Computed values

At the r2SCAN+U level, CsMoF₅ in C2/c, no. 15 shows a m_h* (2° from c) of 35 m_0.
According to r2SCAN+U, SrBiCoRuO₆ in Pc, no. 7 has a hole eff. mass (2° from a) of 2.1 m_0, an effective hole mass parallel to b of 4.0 m_0 and a hole effective mass m_h* at 2° from the (001) normal of 14 m_0.